When Cl6Mn2Sr in P-31m is calculated with HSE06, the sizes of the largest moments within atomic spheres (Mn) is 4.50 μB.
When Rb3UF8 in I4/mmm is calculated with HSE06, the sizes of the largest moments within atomic spheres (U) is 0.88 μB.
When Nb2WTe4Se2 in R3m is calculated with HSE06, the sizes of the largest moments within atomic spheres (Nb) is 0.64 μB.
When BCrF6In in P1 is calculated with HSE06, the sizes of the largest moments within atomic spheres (Cr) is 3.03 μB.
We ran HSE06 on Br7FTl3 in Cm and found that its sizes of the largest moments within atomic spheres (Tl) is 0.21 μB and its sizes of the largest moments within atomic spheres (Br) is 0.12 μB.
When Cl6CsFe2Li in P1 is calculated with HSE06, the sizes of the largest moments within atomic spheres (Fe) is 3.49 μB.
We ran HSE06 on MnO10Si4Zn in P4/ncc and found that its sizes of the largest moments within atomic spheres (Mn) is 4.23 μB.
When Cl8Li5Mn in Cmmm is calculated with HSE06, the sizes of the largest moments within atomic spheres (Mn) is 3.76 μB.
We ran HSE06 on CuOF2 in C2/m and found that its sizes of the largest moments within atomic spheres (Cu) is 0.82 μB and its sizes of the largest moments within atomic spheres (O) is 0.56 μB.
We ran HSE06 on Na5CoF8 in Cmmm and found that its sizes of the largest moments within atomic spheres (Co) is 3.20 μB and its sizes of the largest moments within atomic spheres (F) is 0.11 μB.
We ran HSE06 on Fe7Ti3O15 in Cc and found that its sizes of the largest moments within atomic spheres (Fe) is 3.98 μB and its sizes of the largest moments within atomic spheres (O) is 0.21 μB.
We ran HSE06 on F8Li2TaYb in I-4 and found that its sizes of the largest moments within atomic spheres (Ta) is 0.50 μB.